First-principles data

Crystal; Space group; Theory; Remark; Result; expt.
CeAu2In; Fm-3m, cubic; r2SCAN; One compound that might be among its lowest competing phases, Ce2Au3In5 (space group Pnma, with 80 atoms in its primitive cell), went uncalculated, so the energy above the hull may be too low; energy above the convex hull 1 meV/atom; -
Fr2PoBr4Cl2; I4/mmm, tetragonal; r2SCAN+rVV10; -; "energy above the convex hull 4 meV/atom; calculated density 5.36 g/cm^3; formation energy E_f calculated with spin–orbit coupling (SOC) -1.371 eV/atom"; -
C16H20Cu2MgN2O22; P-1, triclinic; r2SCAN+rVV10; -; "energy above the convex hull 209 meV/atom; E_coh 4.80 eV/atom; calculated density 2.18 g/cm^3"; -
LiNbCl6; R-3, rhombohedral; r2SCAN+rVV10; -; "energy above the convex hull 21 meV/atom; E_coh 3.73 eV/atom; calculated density 2.83 g/cm^3"; -
AsTeAt; P3m1, trigonal; r2SCAN+rVV10; -; "energy above the convex hull 9 meV/atom; calculated density 6.93 g/cm^3; formation energy E_f calculated with spin–orbit coupling (SOC) -0.038 eV/atom"; -
Cs3VF8; P6_3mc, hexagonal; r2SCAN; -; "energy above the convex hull 28 meV/atom; E_coh 4.14 eV/atom; calculated density 4.02 g/cm^3"; -
NaLuTe2; P-3m1, trigonal; r2SCAN+rVV10; -; "energy above the convex hull 10 meV/atom; E_coh 4.16 eV/atom; calculated density 6.23 g/cm^3; formation energy E_f calculated with spin–orbit coupling (SOC) -1.471 eV/atom"; -
AST zeolite SiO2; Fm-3m, cubic; r2SCAN; -; "energy above the convex hull 25 meV/atom; E_coh 6.45 eV/atom; calculated density 1.59 g/cm^3"; "SiO2 (hexagonal quartz-like): density = 2.65 g/cm³; SiO2 (α-quartz, P3121): cohesive energy = 6.3861 eV per atom (0 K)"